Calculated properties

Be₂Si₂AsP₃ (#5) / r²SCANh / magnetic moment: 0.00 μB per formula unit
CaFe₂Si₂ (calcium iron silicide) (#69) / DFT (r2SCAN) (remark: another spin order may be lower) / magnetic moment: 4.06 μB per formula unit
CoFeVO5 (Cmc21) / r²SCAN+U / magnetic moment: 0.00 μB per formula unit
VMo₃SSe₇ (#156) / DFT (r2SCAN) (remark: another spin order may be lower) / magnetic moment: 1.00 μB per formula unit
Al₇Te₁₀ (aluminum telluride) (#155) / r²SCAN+rVV10 / magnetic moment: 0.00 μB per formula unit
TlCuZn₁₄S₁₆ (thallium copper zinc sulfide) (#8) / r²SCANh / magnetic moment: 0.00 μB per formula unit
Sc3MnC4 (Immm) / DFT (r2SCAN) / magnetic moment: 0.00 μB per formula unit
Co₈SiGe₃ (#187) / DFT-PBE / magnetic moment: 0.17 μB per formula unit
Li₂PdPtIn intermetallic (#160) / DFT (r2SCAN) / magnetic moment: 0.00 μB per formula unit
Co3Se4O10Cl2 (C2/m) / r²SCAN+rVV10 / magnetic moment: 3.00 μB per formula unit
AcPdGaSi2 (I4mm) / DFT (r2SCAN) / magnetic moment: 0.00 μB per formula unit
Ag₂PdCl₆ (silver palladium chloride) (#225) / r²SCAN+rVV10 / magnetic moment: 0.00 μB per formula unit
Y3NiLi2Al3 (P-62m) / DFT-PBEsol / magnetic moment: 0.38 μB per formula unit
CaPtO₃ (calcium platinum oxide) (#11) / DFT (r2SCAN) / magnetic moment: 0.00 μB per formula unit
ScSn4 (Cmmm) / DFT (r2SCAN) / magnetic moment: 0.00 μB per formula unit
Mn₂Co₃Ga intermetallic (#65) / DFT (r2SCAN) / magnetic moment: 0.00 μB per formula unit
PdZnP (palladium zinc phosphide) (#62) / DFT (r2SCAN) / magnetic moment: 0.00 μB per formula unit
D022 TaNi3 (I4/mmm) / DFT (r2SCAN) / magnetic moment: 0.00 μB per formula unit
EuAg₂Ga intermetallic (#62) / PBE+U (remark: another spin order may be lower) / magnetic moment: 7.15 μB per formula unit
Sr₂Pa₂O₇ (strontium protactinium oxide) (#74) / DFT (r2SCAN) / magnetic moment: 0.00 μB per formula unit
Sr₅Zr₃F₂₂ (strontium zirconium fluoride) (#18) / DFT (r2SCAN) / magnetic moment: 0.00 μB per formula unit
YAu₂Al₂ intermetallic (#129) / DFT (r2SCAN) / magnetic moment: 0.00 μB per formula unit
Hf2NbFe8Al (R3m) / DFT (r2SCAN) / magnetic moment: 15.11 μB per formula unit
CoPt₄Cu₅ intermetallic (#2) / MS-B86bl / magnetic moment: 2.90 μB per formula unit
NiCr₂S₄ (nickel chromium sulfide) (#12) / DFT-PBE / magnetic moment: 0.00 μB per formula unit
PtB (platinum boride) (#194) / DFT-PBEsol / magnetic moment: 0.00 μB per formula unit
K₄V₂O₅ (potassium vanadium oxide) (#15) / PBE+U / magnetic moment: 0.00 μB per formula unit
Fe₃O₂F₄ (#31) / RPBE (remark: not the ground state) / magnetic moment: 14.00 μB per formula unit
TiFe2B4 (Immm) / DFT (r2SCAN) / magnetic moment: 4.46 μB per formula unit
Tl₃Mn₂PaTe₆ (thallium manganese protactinium telluride) (#12) / r²SCAN+rVV10 / magnetic moment: 0.00 μB per formula unit
BaCu₂O₂ (barium copper oxide) (#141) / r²SCAN+rVV10 / magnetic moment: 0.00 μB per formula unit
NbMn3Te4 (P-43m) / DFT (r2SCAN) (remark: another spin order may be lower) / magnetic moment: 12.0 μB per formula unit